Simulation summary

AuMnLaGe2 (I-4m2)
functional: r²SCAN
total magnetic moment: 4.13 μB/formula unit